DFT results

Calculations on SbCl5 in C2/m with r2SCAN+D4 yield a magnetic moment per formula unit of 0.00 μB.
Calculations on FePt2Mn in P4/mmm, tetragonal with PBEsol (remark: not the ground state) yield a magnetic moment per formula unit of 6.61 μB.
With PBEsol, we obtain for CuCdSn4O6 in Pm a magnetic moment per formula unit of 0.16 μB.
With r²SCAN, we obtain for Fe2BeSi in I4/mmm, tetragonal a magnetic moment per formula unit of 0.00 μB.
Calculations on Mo2CoRh5 in Amm2, orthorhombic with r²SCAN (remark: other calculations of this phase find no net moment) yield a magnetic moment per formula unit of 1.67 μB.
With r2SCAN+rVV10, we obtain for osmium sesquisilicide in P-4c2, tetragonal a magnetic moment per formula unit of 0.00 μB.
With rVV10, we obtain for MgLa2MnO6 in R-3, rhombohedral (remark: other calculations of this phase find no net moment) a magnetic moment per formula unit of 3.0 μB.
Calculations on Li3Fe3NiO8 in R-3m with HSE06 (remark: other calculations of this phase find no net moment) yield a magnetic moment per formula unit of 15.0 μB.
Calculations on Pd2GaSn in Pmc21, orthorhombic with r²SCAN yield a magnetic moment per formula unit of 0.00 μB.
With rSCAN, we obtain for MoTiS2Te2 in P-6m2 (remark: doubtful: the smearing may have much effect on the result) a magnetic moment per formula unit of 0.11 μB.
With HSE06, we obtain for Ca3GeO in Pnma, orthorhombic a magnetic moment per formula unit of 0.00 μB.
With r2SCAN+rVV10, we obtain for Au3Co2NiO6 in C2/m (remark: not the ground state) a magnetic moment per formula unit of 1.21 μB.